First-principles data

With r2SCAN meta-GGA, we obtain for PrV₂Al₂₀ [Fd3̄m] a V–Al nearest-neighbor distance of 2.56 Å, a shortest Al–Al distance of 2.69 Å and a Pr–Al nearest-neighbor distance of 3.13 Å. With r2SCAN meta-GGA, we obtain for MnIn₄SnS₈ [R3m] an absolute local spin moment on Mn including SOC of 4.27 μB and a total m_s (with SOC) of 4.78 μB per formula unit. Calculations on TlPbPO4 [P21/m] with HSE06 hybrid DFT yield a theoretical band gap of 4.26 eV. Calculations on Cd₂P₂Se₆ [R3̄] with HSE06 hybrid DFT yield a high-frequency dielectric constant ε_∞ of 6.73, an optical refractive index of 2.59, an optical anisotropy Δn of 0.463, a reflectance R (hν < E_g) of 0.197 and a clamped-ion polarisability of 38.9 Å³ per formula unit. With r2SCAN meta-GGA, we obtain for BaGe₂O₅ [Cmce] an E_hull of 29 meV per atom, an E_coh of 5.24 eV/atom and a crystal density of 6.13 g cm⁻³. With HSE06 hybrid DFT, we obtain for interstitial P in h-BN [P63/mmc] a full width at half maximum of the emission band at 300 K for hole capture at charge -1 of 0.63 eV. With r2SCAN meta-GGA, we obtain for IrPTe [P2₁3] a main component V_zz of the EFG tensor at P of 7.49 ×10²¹ V/m², an EFG asymmetry (P) of 0.00, a main component V_zz of the EFG tensor at Te of 19.8 ×10²¹ V/m² and an EFG asymmetry (Te) of 0.00. With r²SCAN+rVV10 with HSE06 band edges, we obtain for a Zr monovacancy in ZrS₃ [P2₁/m] (in the growth limit that most favours this defect) (remark: further charges may be stable) a defect formation energy at mid-gap of 2.46 eV. Calculations on CoIn2SnBi [P3m1] with PET-OMat-S (machine-learned potential) yield an incompressibility of 44 GPa. With r²SCAN+U+rVV10, we obtain for Mn₅FeO₁₂ [C2/m] a Fe–O nearest-neighbor distance of 1.89 Å and a Mn–O nearest-neighbor distance of 1.90 Å. With r²SCAN with HSE06 band edges, we obtain for InP (110) covered by V₃Si (remark: this method failed a lab check: a barrier's change between two contacts on one III–V crystal; this method failed a lab check: a barrier's change between two nitrides or other such compounds on Si or Ge) a Schottky barrier Φ_n of 0.38 eV and a Schottky barrier Φ_p of 0.95 eV. With PET-MAD-S 1.6 (machine-learned potential), we obtain for Rb₃KCa₂Pb₂ [Pm] (+1% biaxial strain parallel to (100)) a volume per atom of 52.9 Å3/atom. Calculations on TiTaRh₆ [P4/mmm] with r2SCAN meta-GGA (remark: metallic, and in good metals electrons carry most of the heat) yield a K/G of 1.73, a speed of sound (longitudinal) of 6.21 km s⁻¹, a shear sound velocity of 3.54 km s⁻¹, a Debye velocity of 3.94 km s⁻¹, a Θ_D of 484 K and a minimum lattice thermal conductivity of 1.3 W m⁻¹ K⁻¹. Calculations on BaBi₂Al₂O₇ [R32] with HSE06 hybrid DFT yield a theoretical smallest direct gap of 4.777 eV. Calculations on PbHgSeTe [P2/m] with PET-OMat-S (machine-learned potential) yield a volume per atom of 30.0 Å3/atom. Calculations on KCr₃Se₃ [P6₃/m] with r²SCAN+SOC yield an orbital moment per Se atom (M ∥ a) of -0.001 μB. With DFT (PBEsol), we obtain for Sc₃InAlN₅ [Imm2] (remark: doubtful) an average high-frequency dielectric constant of 8.967 and an isotropically averaged refractive index n(λ → ∞) of 2.994. Calculations on RbTiCdAs₂ [Pbcm] with r2SCAN meta-GGA yield a volume per atom of 24.9 Å3/atom. Calculations on Sr₄N₂HBr [R3̄m] (300 K) with r2SCAN meta-GGA yield a lattice contribution to the thermal conductivity parallel to a of 5.3 W m⁻¹ K⁻¹, a κ_L along b of 5.3 W m⁻¹ K⁻¹ and a c-axis phonon thermal conductivity k_ph of 1.6 W m⁻¹ K⁻¹. With r2SCAN meta-GGA, we obtain for YRh₃Ge₂ [P6/mmm] a volume per atom of 16.8 Å3/atom. Calculations on NiGaO3 [P63/mmc] (+1% biaxial strain in the (11-20) plane, other dimensions held) with SevenNet-0 (machine-learned potential) yield a strain energy per atom of 1.957 meV per atom and an average in-plane normal stress (+ tensile, − compressive) of 2.951 GPa. With r2SCAN meta-GGA, we obtain for Hf3Mn2Cu [P4/mmm] a Hf–Cu nearest-neighbor distance of 2.80 Å and a Hf–Mn nearest-neighbor distance of 2.84 Å. With r²SCAN+rVV10, we obtain for GaHTe [Cm] an effective mass of holes at 20° to the ab-plane normal of 1.6 m0, a hole effective mass along the b axis of 2.2 m0 and an effective hole mass along a direction 20° from the a axis of 2.3 m0. With r2SCAN meta-GGA, we obtain for Ta₂FePtSn₂ [I4̄2d] a lattice vibrational free energy at 50 K of 31 meV per atom, a lattice vibrational free energy at 100 K of 27 meV per atom, a lattice vibrational free energy at 200 K of 9 meV per atom, a lattice vibrational free energy at 298 K of -21 meV per atom, a lattice vibrational free energy at 600 K of -154 meV per atom and a lattice vibrational free energy at 1000 K of -390 meV per atom. Calculations on PdCuZn₂ [P4/mmm] with HSE06 hybrid DFT (remark: without LO-TO splitting) yield a maximum zone-center phonon frequency (no LO-TO splitting) of 208 cm⁻¹. Calculations on MgMnF6 [Fm-3m] (spins up-up-down-down) with PBEsol+U yield a net magnetization of 0.00 μ_B/atom. With r2SCAN meta-GGA, we obtain for a (110) surface slab of IrRh₄ (around 8 Å thick, {210} surface in the parent cubic setting) a N(E) within ~0.2 eV of E_F of 1.379 states/eV per atom. Calculations on a Cu monovacancy in LiCuO [I4/mmm] (in the growth limit that most favours this defect) with r²SCAN with HSE06 band edges (remark: further charges may be stable) yield a formation energy (charge 0, Fermi level at VBM) of 1.63 eV and a formation energy (charge -1, Fermi level at VBM) of 2.00 eV. With HSE12s, we obtain for ZnSc₄Zr [P4/mmm] a N(E) within ~0.2 eV of E_F of 0.805 states/eV per atom. Calculations on a Se monovacancy in ordered ZnTe₀.₂₅Se₀.₇₅ [P4̄3m] with r²SCAN+rVV10 with HSE06 band edges yield a ZPL position for hole capture by a center of charge +1 of 1.49 eV, a Franck–Condon relaxation energy on hole trapping by the +1 charge state of 1.35 eV, a mean phonon energy ħω for hole capture at q = +1 of 12 meV, a Huang–Rhys factor S (lower bound, hole capture, q = +1) of 113.3 and a classical hole capture barrier from the configuration coordinate diagram (initial charge +1) of 0.00 eV. Calculations on P41212 SiO2(100) on F-43m BAs(110) with r²SCAN+rVV10 yield a shortest distance across the interface of 1.42 Å. With r²SCAN+U, we obtain for Sr₂CuRuO₆ [I4/m] a J_s of 0.096 T and a degree of spin polarisation at the Fermi energy of 100 %.